{"formula": "BiScZr2", "sg": "Cmcm", "xc": "r2SCAN", "free-carrier plasma frequency [eV]": 2.59, "RMS Fermi velocity [×10⁵ m/s]": 2.59, "λ × ρ0 [×10⁻¹⁶ Ω m²]": 20.5, "ħω_p,min [eV]": 2.11, "Drude plasma energy (maximum over directions) [eV]": 2.89, "resistivity × MFP along the best axis [×10⁻¹⁶ Ω m²]": 16.6}
{"formula": "cubic HfO2(110)/cubic Dy2O3(110) heterojunction", "xc": "r2SCAN+rVV10 with HSE06 band edges", "remark": "4f levels left out", "barrier height for holes going from HfO2 to Dy2O3 [eV]": 0.64, "barrier height for electrons going from Dy2O3 to HfO2 [eV]": 0.58}